Simulation summary

AlZnRh4Sc2 [R-3m] (fixed Sc2Rh4ZnSn cell) was studied in DFT-r2SCAN, where its bulk modulus equals 137 GPa. SnSSe [P6_3mc] was studied in rev-vdW-DF2, where its bulk modulus equals 33 GPa. Within DFT-r2SCAN, Tb3CuSnSe7 [P63] is found to have a bulk modulus of 55 GPa. Cd3PbSe2S2 [C2] was studied in DFT-PBEsol, where its bulk modulus equals 35 GPa.